Task: estimate the MACE-MPA-0 (machine-learned potential) result for HfSi2GeO8 (Cmm2).
Answer: wavenumber of the lowest-lying optical phonon at the Brillouin zone centre (negative if imaginary) 112.6 cm⁻¹

Q: What does DFT (PBEsol) give for GaNaGeBrCl5 (P1)?
A: The wavenumber of the lowest-lying optical phonon at the Brillouin zone centre (negative if imaginary) is 28.06 cm⁻¹, the average electronic part of the relative permittivity is 3.746 and the directionally averaged long-wavelength refractive index is 1.935.

Q: What does HSE06 + SOC give for Cd3Te2S (P3m1)?
A: The Seebeck tensor component S_aa at 600 K without doping is -133 μV K⁻¹, the Seebeck tensor component S_aa at 900 K without doping is -111 μV K⁻¹, the undoped c-axis Seebeck coefficient at 600 K is -685 μV K⁻¹ and the undoped c-axis Seebeck coefficient at 900 K is -498 μV K⁻¹.

Task: estimate the DFT (PBEsol) result for RhCaO6Br (P312).
Answer: B_0 106 GPa

Q: What does hybrid DFT (HSE06) give for Co2Cu4Ba4O4Se3S (Amm2)?
A: The largest single-site spin moment (m_max) is 2.630 Bohr magnetons.

Task: estimate the r2SCAN+U result for PbCrPuO6 (P-31c).
Answer: enthalpy of formation -2.08 eV atom⁻¹

Q: What does DFT (PBEsol) give for ordered MnFe2Sn0.5Si0.5 (P4/nmm) ((2,2) superlattice)?
A: The D_calc is 8.586 g cm⁻³, the average nearest-neighbor distance is 2.431 angstrom, the a is 3.962 angstrom, the unit-cell parameter c is 11.83 angstrom, the average distance from Si to its 8 nearest neighbors is 2.386 angstrom and the average distance from Sn to its 8 nearest neighbors is 2.564 angstrom.

Task: estimate the r2SCAN+U result for SrMo3B4O12 (P1).
Answer: elastic shear modulus 52.7 GPa, Young's modulus 143 GPa, transverse contraction ratio 0.35, D_calc 4.53 g cm⁻³, bulk modulus (K) 149 GPa and elastic anisotropy (universal index) 2.7

Q: What does hybrid DFT (HSE06) give for BeMgGe2As4 (I-4) (using the MgBeSi2As4 cell parameters)?
A: The calculated electronic band gap is 1.36 eV.

Q: What does DFT (r2SCAN) give for NiGaSb (F-43m)?
A: The reflectivity at 450 nm is 58 %, the reflectivity at 550 nm is 67 %, the reflectivity at 633 nm is 56 % and the reflectivity at 650 nm is 54 %.

Task: estimate the r2SCAN+rVV10 result for the silver magnesium bromide Ag6MgBr8 (Fm-3m).
Answer: principal component of the electric field gradient at the silver site 0.65 ×10²¹ V/m², η_Q(Ag) 0.85 and principal component of the electric field gradient at the magnesium site 0.00 ×10²¹ V/m²

Task: estimate the r2SCAN+rVV10 result for Ge4S7F2 (C2).
Answer: V/N 22.5 Å3/atom

Q: What does hybrid DFT (HSE06) give for Ba2AgB2O6 (C2/m)?
A: The calculated electronic band gap is 2.04 eV.

Task: estimate the DFT (r2SCAN) result for Zr2TiPt9 intermetallic (P4/mmm).
Answer: N(E_F) 0.15 per eV per atom

Task: estimate the DFT (r2SCAN) result for a neutral Cu vacancy in CuCaSeF (P4/nmm) (copper chemical potential at its upper limit).
Answer: unrelaxed defect formation energy 0.17 eV

Task: estimate the r2SCAN+rVV10 result for ZnCr2Te4 (Fd-3m) (at 300 K).
Answer: upper cut-off frequency enclosing 50% of the integrated spectral thermal conductivity κ(ω) for 100 nm grains 51 cm⁻¹ and upper cut-off frequency enclosing 90% of the integrated spectral thermal conductivity κ(ω) for 100 nm grains 95 cm⁻¹

Q: What does DFT (r2SCAN) give for ZrRh3Ga2 intermetallic (P-3m1)?
A: The plasma energy ħω_p is 3.28 eV, the Fermi velocity v_F (rms) is 3.27 ×10⁵ m/s, the ρ·λ is 17.1 ×10⁻¹⁶ Ω m², the smallest intraband plasma frequency is 2.57 eV, the Drude plasma energy (maximum over directions) is 3.57 eV and the resistivity scaling figure of merit ρλ for the best axis is 14.3 ×10⁻¹⁶ Ω m².

Q: What does DFT (r2SCAN) give for C-site O in perovskite AlTi3C (1 out of 8)?
A: The a is 4.159 angstrom, the mean dopant–neighbour distance over the 6 closest atoms is 2.082 angstrom and the ΔV_atom/V_atom is -0.578 %.

Task: estimate the DFT (LDA) result for the (100) facet of sodium magnesium tin selenide Na2MgSnSe4 (I-4) (10.3 Å thick film).
Answer: CBM depth below vacuum 4.17 eV

Task: estimate the r2SCAN+rVV10 with HSE06 band edges result for Ti vacancy in TiGeTe6 (C2/m) (in the growth that favours it most) (remark: further charges may be stable).
Answer: ΔH_f (E_F = E_VBM + E_g/2) 1.11 eV

Task: estimate the MACE-MPA-0 (machine-learned potential) result for ZrTiPd intermetallic (P4/nmm) (-1.6% equibiaxial strain in (001)).
Answer: wavenumber of the lowest-lying optical phonon at the Brillouin zone centre (negative if imaginary) 66.92 cm⁻¹

Q: What does r2SCAN+rVV10 with HSE06 band edges give for Te-site I in barium calcium telluride BaCa5Te6 (C2/m) (Wyckoff position 8j (0.24, 0.33, 0.74)) (remark: further charges may be stable)?
A: The transition level ε(+1/0) measured down from the CBM is 0.04 eV.

Q: What does mBEEF give for a neutral native N interstitial in yttrium scandium nitride YScN2 (R3m) (relative to the pure elements, supercell of 48 atoms) (remark: doubtful: it includes the strain energy of another functional's geometry)?
A: The formation energy E_f is 2.96 eV.

Experiment gives Ag2S (P21/c) a refractive index of 3.55 (at 589 nm, only one index listed).
Q: What does hybrid DFT (HSE06) give for Ag2S (Cmcm)?
A: The optical dielectric constant is 7.37, the optical refractive index is 2.72, the birefringence magnitude is 0.236, the optical reflectivity at photon energies below E_g is 0.213 and the α_el is 9.92 Å³ per formula unit.